First-principles data

Task: estimate the r2SCAN result for tetragonal barium platinum germanide BaPtGe3 (space group I4mm).
Answer: EFG tensor eigenvalue V_zz for Ba 2.18 ×10²¹ V/m², EFG asymmetry parameter η at the Ba site 0.00, magnitude of the Ba quadrupole coupling constant 12.4 MHz and position of the highest-frequency peak in the barium NQR spectrum 6.21 MHz

Q: What does r2SCAN give for rhombohedral Sr3Pd7Ga2 intermetallic (space group R-3m)?
A: The EFG tensor eigenvalue V_zz for Ga is -8.55 ×10²¹ V/m², the EFG asymmetry parameter η at the Ga site is 0.00, the magnitude of the Ga quadrupole coupling constant is 35.3 MHz and the position of the highest-frequency peak in the gallium NQR spectrum is 17.7 MHz.

Q: What does r2SCAN+U give for AgNiRuF6 (space group P-31c)?
A: The EFG tensor eigenvalue V_zz for Ag is -2.98 ×10²¹ V/m², the EFG asymmetry parameter η at the Ag site is 0.00, the EFG tensor eigenvalue V_zz for Ni is 0.31 ×10²¹ V/m², the EFG asymmetry parameter η at the Ni site is 0.00, the magnitude of the Ni quadrupole coupling constant is 1.20 MHz and the position of the highest-frequency peak in the nickel NQR spectrum is 0.601 MHz.

Task: estimate the r2SCAN result for tetragonal SrY4Al5 intermetallic (space group P4/mmm).
Answer: EFG tensor eigenvalue V_zz for Sr -3.03 ×10²¹ V/m², EFG asymmetry parameter η at the Sr site 0.00, magnitude of the Sr quadrupole coupling constant 22.4 MHz and position of the highest-frequency peak in the strontium NQR spectrum 3.73 MHz

Task: estimate the r2SCAN result for cubic perovskite barium ruthenate.
Answer: EFG tensor eigenvalue V_zz for Ba -0.09 ×10²¹ V/m², EFG asymmetry parameter η at the Ba site 0.04, magnitude of the Ba quadrupole coupling constant 0.520 MHz, position of the highest-frequency peak in the barium NQR spectrum 0.260 MHz, EFG tensor eigenvalue V_zz for O 11.6 ×10²¹ V/m² and EFG asymmetry parameter η at the O site 0.00

Q: What does r2SCAN give for monoclinic Al1 Ge3 K1 O8 (space group Cm)?
A: The EFG tensor eigenvalue V_zz for K is 3.09 ×10²¹ V/m², the EFG asymmetry parameter η at the K site is 0.46, the magnitude of the K quadrupole coupling constant is 4.50 MHz, the position of the highest-frequency peak in the potassium NQR spectrum is 2.33 MHz, the EFG tensor eigenvalue V_zz for Al is 1.00 ×10²¹ V/m² and the EFG asymmetry parameter η at the Al site is 0.92.

Task: estimate the r2SCAN result for rhombohedral potassium yttrium scandium oxide K4Y3ScO8 (space group R-3m).
Answer: EFG tensor eigenvalue V_zz for Y 9.43 ×10²¹ V/m², EFG asymmetry parameter η at the Y site 0.20, EFG tensor eigenvalue V_zz for Sc 2.47 ×10²¹ V/m², EFG asymmetry parameter η at the Sc site 0.00, magnitude of the Sc quadrupole coupling constant 13.1 MHz and position of the highest-frequency peak in the scandium NQR spectrum 2.81 MHz

Q: What does r2SCAN+U give for orthorhombic sodium plutonium oxide NaPuO3 (space group Pnma)?
A: The EFG tensor eigenvalue V_zz for Na is -0.74 ×10²¹ V/m², the EFG asymmetry parameter η at the Na site is 0.14, the magnitude of the Na quadrupole coupling constant is 1.86 MHz and the position of the highest-frequency peak in the sodium NQR spectrum is 0.931 MHz.